Q: What does N12 give for BiSc$_2$SbSe$_2$ (P4mm)?
A: The unit cell volume is 140.6 Å³ and the number of formula units Z is 1.

Task: estimate the DFT-PBE result for In2O3 (C2/m).
Answer: unit cell volume (Z = 4) 275.5 Å³

Q: What does r2SCAN+rVV10 give for AgMg2InTe4 (I-42m)?
A: The unit cell volume (Z = 2) is 534.7 Å³.

Q: What does MEAM (force field) give for CoFe$_4$ (Fmmm)?
A: The unit cell volume is 232.0 Å³, the number of atoms in the cell is 20 and the volume per atom is 11.60 Å³.

Q: What does DFT-PBEsol give for ZnCd4SSe4 (Imm2)?
A: The unit cell volume is 523.1 Å³ and the number of atoms in the cell is 20.

Q: What does HSEsol give for CaTiSiO5 (C2/c)?
A: The unit cell volume (Z = 4) is 359.7 Å³ and the volume per atom is 11.24 Å³.

Task: estimate the SevenNet-l3i5 (machine-learned potential) result for PtGdLiGe$_2$ (I-4m2).
Answer: unit cell volume (Z = 2) 182.7 Å³

Q: What does r2SCAN+rVV10 give for RbEu2I5 (P21/c)?
A: The unit cell volume (Z = 4) is 1256 Å³.

Q: What does DFT-PBE give for cubic SrSnO3 (Pm-3m)?
A: The unit cell volume (5 atoms) is 69.53 Å³ and the volume per atom is 13.91 Å³.

Q: What does DFT-PBE give for ZnAlInO$_4$ (Cm)?
A: The unit cell volume is 162.6 Å³, the number of atoms in the cell is 14 and the volume per atom is 11.62 Å³.

Task: estimate the DFT-r2SCAN result for hexagonal-diamond Ge.
Answer: unit cell volume 91.57 Å³, number of atoms in the cell 4 and volume per atom 22.89 Å³

Q: What does DFT-r2SCAN give for Mg$_3$Eu$_4$H$_{14}$ (P-62m)?
A: The unit cell volume (Z = 1) is 249.1 Å³.

Task: estimate the DFT-PBEsol result for Al$_2$Cu$_4$Y (I4/mmm).
Answer: unit cell volume 203.1 Å³ and number of atoms in the cell 14

Task: estimate the revPBE result for L12 PtPd$_3$.
Answer: unit cell volume (Z = 1) 62.06 Å³

Q: What does DFT-PBEsol give for Al$_4$P$_2$AsSb (Amm2)?
A: The unit cell volume (16 atoms) is 369.5 Å³.

Task: estimate the DFT-PBE result for MoV$_2$TaO$_6$ (R3).
Answer: unit cell volume (hexagonal axes, Z = 3) 317.3 Å³

Q: What does MACE-MPA-0 (machine-learned potential) give for La4CuPtO8 (Cmmm)?
A: The unit cell volume is 424.3 Å³, the number of formula units Z is 2 and the volume per atom is 15.15 Å³.

Q: What does DFT-HSE06 give for NiCo$_3$La$_4$O$_{10}$ (P-1)?
A: The unit cell volume (18 atoms) is 232.3 Å³ and the volume per atom is 12.91 Å³.

Task: estimate the DFT-PBEsol result for SrAsP2 (P-1).
Answer: unit cell volume (Z = 2) 182.5 Å³

Q: What does WC give for InAlTe2 (I4/mcm)?
A: The unit cell volume (16 atoms) is 461.5 Å³.

Q: What does DFT-PBEsol give for AuCs$_2$H$_5$ (I4mm)?
A: The unit cell volume (16 atoms) is 355.0 Å³ and the volume per atom is 22.19 Å³.

Task: estimate the r2SCAN+rVV10 result for Sn$_2$SbSe (R-3m).
Answer: unit cell volume (hexagonal axes, Z = 3) 328.1 Å³ and volume per atom 27.34 Å³

Task: estimate the rev-vdW-DF2 result for FeTe (Cmme).
Answer: unit cell volume 174.6 Å³ and number of atoms in the cell 8

Task: estimate the DFT-r2SCAN result for MoTi$_3$B$_4$ (Pm).
Answer: unit cell volume (8 atoms) 83.28 Å³

Task: estimate the DFT-r2SCAN result for CsIrF6 (R-3m).
Answer: unit cell volume (hexagonal axes) 437.6 Å³, number of atoms in the cell 24 and volume per atom 18.23 Å³

Q: What does DFT-r2SCAN give for Pt$_3$CuCa$_2$ (R-3m)?
A: The unit cell volume (hexagonal axes, 18 atoms) is 324.4 Å³.

Task: estimate the DFT-r2SCAN result for Ba2LuCuO4 (P4/mmm).
Answer: unit cell volume 147.6 Å³ and number of atoms in the cell 8

Q: What does SCAN+rVV10 give for MoSnTe$_4$ (Pmmn)?
A: The unit cell volume (12 atoms) is 344.5 Å³.

Q: What does DFT-PBE give for Bi$_2$Pd$_2$RhLi (P3m1)?
A: The unit cell volume (Z = 1) is 112.9 Å³.

Q: What does DFT (LDA) give for SrO (P6$_3$/mmc)?
A: The unit cell volume is 64.27 Å³ and the number of atoms in the cell is 4.

Task: estimate the MACE-MPA-0 (machine-learned potential) result for HfPbO4 (P-4m2).
Answer: unit cell volume (6 atoms) 73.24 Å³ and volume per atom 12.21 Å³

Task: estimate the DFT-r2SCAN result for CaMg2N2O8 (P-3).
Answer: unit cell volume (13 atoms) 153.6 Å³